crystal; space group; system; method; ω at 50% κ_ph accumulation (100 nm grains) [cm⁻¹]; ω at 90% κ_ph accumulation (100 nm grains) [cm⁻¹]
Ba2AgTaO6; Fm-3m; at 300 K; r²SCAN; 90; 263
BiScSe3; R3m; at 300 K; r2SCAN+rVV10; 52; 101
helvine (Be3Mn4Si3O12S); -; at 300 K; r2SCAN+U; 80; 191
Ba2YCr3O7; Pmmm; at 600 K; r2SCAN+U; 101; 415
BeCdSn2As4; I-42m; at 300 K; r2SCAN+rVV10; 62; 161
Ca5SnS6; C2/m; at 300 K; r²SCAN; 125; 251
Cu2Mg11O13; C2/m; at 300 K; r²SCAN; 175; 378
BiSiTe3; P-31m; at 300 K; r2SCAN+rVV10; 31; 83